r2SCAN+rVV10 gives IrSb7Te16F48 in P1 a cell volume V of 1322 Å³ and a number of atoms in the cell of 72.
HSE gives Sr3LaO4 in C2/m, No. 12 a unit cell volume (Z = 2) of 272.0 Å³ and a volume per atom of 17.00 Å³.